Calculations on NiNCl2 (space group C2/m) with r2SCAN+U+rVV10 yield an energy above hull of 8 meV/atom and a density of 2.62 g/cm³.
With r2SCAN+U, we obtain for Fe10O11F9 (space group P1) an energy above hull of 38 meV/atom and a density of 4.60 g/cm³.
With r2SCAN+U+rVV10, we obtain for AuCu2F8 (space group P-1) an energy above hull of 55 meV/atom, a density of 5.64 g/cm³ and a formation energy with spin-orbit coupling of -1.474 eV/atom.
With r²SCAN, we obtain for SbO5As (space group P212121) an energy above hull of 0.0 meV/atom, a cohesive energy of 4.19 eV/atom, a density of 4.61 g/cm³ and a formation energy with spin-orbit coupling of -1.382 eV/atom.
With r²SCAN, we obtain for IrZrLi4O6 (space group C2) an energy above hull of 39 meV/atom, a cohesive energy of 5.23 eV/atom, a density of 5.91 g/cm³, a formation energy with spin-orbit coupling of -2.231 eV/atom and a cohesive energy with spin-orbit coupling of 5.17 eV/atom.
Calculations on C26H34N4O10 (space group P-1) with r2SCAN+rVV10 yield an energy above hull of 130 meV/atom, a cohesive energy of 4.82 eV/atom and a density of 1.45 g/cm³.
With r²SCAN, we obtain for LuGdO3 (space group Pnma) an energy above hull of 46 meV/atom, a cohesive energy of 7.12 eV/atom and a density of 9.19 g/cm³.
With r²SCAN, we obtain for CuBa2NaO4 (space group P4/mmm) an energy above hull of 28 meV/atom, a cohesive energy of 4.54 eV/atom and a density of 5.54 g/cm³.
With r²SCAN, we obtain for PdMgY2O6 (space group R-3) an energy above hull of 79 meV/atom, a cohesive energy of 5.77 eV/atom and a density of 5.84 g/cm³.
With r²SCAN, we obtain for MoMg3N4 (space group C2/m) an energy above hull of 30 meV/atom, a cohesive energy of 4.71 eV/atom and a density of 3.83 g/cm³.
Calculations on TbPrH2Cl4 (space group P-6m2) with r2SCAN+rVV10 (remark: 4f levels left out) yield an energy above hull of 15 meV/atom and a density of 4.44 g/cm³.
Calculations on Ti3SCl7 (space group P3) with r2SCAN+U+rVV10 yield an energy above hull of 12 meV/atom and a density of 2.79 g/cm³.